Calculated properties

Within r2SCAN+rVV10, trigonal Au2KRbTe2 [P-3m1] is found to have a size of the K NMR quadrupolar coupling CQ of 0.433 MHz, a highest-frequency K NQR line of 0.217 MHz, an electric field gradient Vzz at Te of -40.4 ×10²¹ V/m² and a Te quadrupolar asymmetry parameter ηQ of 0.00.
Within r2SCAN+SOC, Ca4Ni3C5 [C2/m] (remark: The undoped crystal's own electrons and holes change the coefficient by 10 μV/K or more up to 10²¹ per cm³ at 300 K, up to 10²¹ at 600 K and up to 10²¹ at 900 K, and the second set's often at heavier doping and lower temperature too. Those values, of which some even have their sign reversed, hang on the overlap, and on giving electrons and holes the same relaxation time. r2SCAN can close a real gap. HSE06 gives these bands no gap) is found to have an intrinsic Seebeck coefficient at 300 K of -4 μV K⁻¹, an intrinsic Seebeck coefficient at 600 K of -12 μV K⁻¹ and an intrinsic Seebeck coefficient at 900 K of -22 μV K⁻¹.
stannite-type CdCu2SiTe4 was studied in HSEsol, where its εs equals 10.8.
Within r2SCAN+rVV10, monoclinic BaSe4SiSr [P21/m] is found to have a band gap pressure coefficient of -26.1 meV/GPa, a calculated volume deformation potential of the band gap aV of 0.82 eV, a calculated hydrostatic deformation potential of the lowest direct gap (dE/d ln V) of 0.82 eV and an inverse volume compressibility of 31.3 GPa.